Calculated properties

Crystal & Symmetry & System & Method & Calculated energy band gap [eV] & measured \\
\hline
portlandite Ca(OH)$_2$ & - & - & r2SCAN+rVV10 & 4.91 & - \\
rhombohedral perovskite BiAlO$_3$ & - & - & hybrid DFT (HSE06) & 3.96 & - \\
YP & Fm-3m, #225 & - & HSEsol & 0.00 & band gap = 1.0 eV \\
PtNi$_3$Ge$_4$ & Pm, #6 & (100) biaxial strain, ε$_∥$ = +1%, ε$_⊥$ = 0 & DFT (r2SCAN) & 0.00 & - \\
InSe & - & sheet, two layers, turned 180°, Se over a hollow & hybrid DFT (HSE06) & 1.71 & - \\
ordered Ga$_{0.5}$Al$_{0.5}$N & R3m, #160 & - & PBE0@PBE & 4.67 & - \\
antifluorite K2PtCl6 & Fm-3m & - & G0W0 with spin-orbit coupling & 4.03 & - \\
NaCuSe & P6$_3$/mmc, #194 & - & HSE06+D3 & 1.44 & - \\